Simulation summary

* Mn2AlB2 MAB phase: HSE06 unit-cell volume 87.93 Å³, number of formula units Z 2, volume per atom 8.793 Å³
* EuSn3 (Pm-3m): PBE cell volume 109.2 Å³, number of formula units Z 1
* hcp Cd: r2SCAN unit cell volume 43.44 Å³, number of atoms in the cell 2
* Nb2Pd2LiAg (Amm2, orthorhombic): PBEsol unit cell volume (12 atoms) 187.6 Å³, volume per atom 15.63 Å³
* Zr7Mo (P4/mmm, tetragonal): PBEsol unit-cell volume (8 atoms) 169.7 Å³
* SnAs2O7 (C2, monoclinic): r2SCANh cell volume V 265.0 Å³, number of atoms in the cell 20
* Cd2Hg2SeSTe2 (Pm, monoclinic): LDA volume of the conventional unit cell 233.9 Å³, number of formula units Z 1, volume per atom 29.24 Å³
* PdPtCu6 (Fm-3m, cubic): r2SCAN unit cell volume (32 atoms) 398.1 Å³
* wurtzite CuI: PBE unit cell volume 112.4 Å³, number of formula units Z 2
* BaSrV2S6 (P-6m2): PBE cell volume 218.0 Å³, number of atoms in the cell 10
* Gd10Lu3Sc3O24 (R3, rhombohedral): r2SCAN unit-cell volume (hexagonal axes) 1756 Å³, number of formula units Z 3
* BaCaMg4As4 (Cmmm): PBEsol+D3 cell volume V 469.1 Å³, number of formula units Z 2